According to HSE, enargite Cu3AsS4 has a cell volume (16 atoms) of 295.5 Å³ and a volume per atom of 18.47 Å³.
According to r²SCAN, LaVMn2 in P4/nmm has a unit-cell volume of 472.6 Å³ and a number of atoms in the cell of 24.
According to r²SCAN, monoclinic Na3 O4 V1 in P21, monoclinic has a volume of the unit cell of 218.7 Å³ and a number of formula units Z of 2.
At the MS0 level, trigonal Hg2 Pb3 S6 Zn1 in P3m1, trigonal shows a unit cell volume (12 atoms) of 347.5 Å³ and a volume per atom of 28.96 Å³.
According to PBE+D3(BJ), BiSb3SeTe5 in Cm has a unit-cell volume of 622.0 Å³ and a number of atoms in the cell of 20.
At the r²SCAN level, CdMn2GeO6 in R3 shows a unit cell volume (hexagonal axes) of 323.4 Å³, a number of formula units Z of 3 and a volume per atom of 10.78 Å³.
According to PET-OMat-S (machine-learned potential), hexagonal As1 Au1 Sr1 in P-6m2, hexagonal has a cell volume of 229.9 Å³ and a number of atoms in the cell of 9.
At the HSE level, orthorhombic ordered Mg0.5Zn0.5LaAl in Immm, orthorhombic shows a conventional cell volume (12 atoms) of 304.7 Å³ and a volume per atom of 25.40 Å³.